DFT results

bismuth cobaltate in P2$_{1}$/m by r2SCAN+U → volume of the conventional unit cell 247.8 Å³, number of atoms in the cell 20
thallium silver iodide TlAgI$_{2}$ in I4/mcm by r2SCAN+rVV10 → volume of the conventional unit cell 526.7 Å³, number of atoms in the cell 16
SnSiGe$_{2}$ in P3m1 by GFN1-xTB (tight binding) → volume of the conventional unit cell 306.0 Å³, number of formula units Z 3
rock-salt potassium iodide by PET-OMAD-S (machine-learned potential) → volume of the conventional unit cell (8 atoms) 343.9 Å³
Sr-Co-Ga compound SrCoGa$_{6}$ in P4/mmm by r²SCAN → volume of the conventional unit cell (Z = 1) 145.7 Å³
V-Co-Ni compound VCo$_{5}$Ni$_{6}$ in Immm by r²SCAN → volume of the conventional unit cell (Z = 2) 259.0 Å³
hcp Ru in P63/mmc by LDA → volume of the conventional unit cell (2 atoms) 26.29 Å³
Ga$_{6}$NAs$_{5}$ in P3m1 by PET-OMat-S (machine-learned potential) → volume of the conventional unit cell (Z = 1) 261.1 Å³, volume per atom 21.76 Å³
Hf$_{3}$GeO$_{8}$ in I$\bar{4}$2m by HSE06 → volume of the conventional unit cell (24 atoms) 259.0 Å³
yttrium scandium gallium nitride Y$_{3}$Sc$_{2}$Ga$_{2}$N$_{7}$ in I4/mmm by PBEsol → volume of the conventional unit cell 345.3 Å³, number of atoms in the cell 28
lithium scandium iodide LiSc$_{3}$I$_{8}$ in R$\bar{3}$m by r2SCAN+rVV10 → volume of the conventional unit cell (hexagonal axes) 1226 Å³, number of atoms in the cell 36
Mo-Mn compound MoMn in Pm$\bar{3}$m by r²SCAN → volume of the conventional unit cell 28.42 Å³, number of formula units Z 1
cesium barium iodide CsBaI$_{3}$ in Cmcm by r²SCAN → volume of the conventional unit cell (Z = 4) 1060 Å³
titanium indium oxide Ti$_{3}$InO in Pm$\bar{3}$m by r²SCAN → volume of the conventional unit cell 74.10 Å³, number of atoms in the cell 5
Si2CGe in P-4m2 by r²SCAN → volume of the conventional unit cell (4 atoms) 60.31 Å³, volume per atom 15.08 Å³
Cu₂HgSnTe₄ in Ama2, orthorhombic by PBEsol → volume of the conventional unit cell 943.5 Å³, number of atoms in the cell 32
LaFeO3 in R-3c by PET-OMat-S (machine-learned potential) → volume of the conventional unit cell (hexagonal axes) 375.2 Å³, number of atoms in the cell 30
Ti$_{2}$SiGeO$_{8}$ in Imm2 by rigid-ion Morse (force field) → volume of the conventional unit cell 232.2 Å³, number of atoms in the cell 24
copper beryllium bromide Cu$_{2}$BeBr$_{4}$ in I$\bar{4}$2m by r²SCAN → volume of the conventional unit cell 333.2 Å³, number of atoms in the cell 14
Nd$_{3}$BiO$_{4}$Cl$_{4}$ in Pmm2 by HSE06 → volume of the conventional unit cell (Z = 1) 224.9 Å³
CoHf(BO$_{3}$)$_{2}$ in R$\bar{3}$ by PBE → volume of the conventional unit cell (hexagonal axes, 30 atoms) 302.1 Å³, volume per atom 10.07 Å³
W-Pt compound WPt$_{2}$ in Cmcm by SevenNet-0 (machine-learned potential) → volume of the conventional unit cell 186.9 Å³, number of formula units Z 4
beta-dizinc pyrophosphate in C2/m by GAM → volume of the conventional unit cell (Z = 2) 249.7 Å³
lutetium indium tungsten oxide LuInW$_{2}$O$_{8}$ in P$\bar{3}$m1 by r²SCAN → volume of the conventional unit cell 227.8 Å³, number of formula units Z 1